First-principles data

Er-Cu-Sn compound Er<sub>3</sub>Cu<sub>4</sub>Sn<sub>4</sub> (space group Immm, No. 71)
functional: r2SCAN
spectral position of the reflectivity minimum: 600 nm
R at the reflectance dip: 45 %

scandium bismuth sulfide (Sc<sub>4</sub>BiS<sub>2</sub>) (space group Cmcm, No. 63)
functional: r2SCAN
spectral position of the reflectivity minimum: 440 nm
R at the reflectance dip: 32 %

AgSnSe2 (space group P4/mmm)
functional: r2SCAN
spectral position of the reflectivity minimum: 650 nm
R at the reflectance dip: 30 %

Mg-Pd-Ga compound Mg<sub>2</sub>PdGa (space group P6<sub>3</sub>/mmc, No. 194)
functional: r2SCAN
spectral position of the reflectivity minimum: 440 nm
R at the reflectance dip: 47 %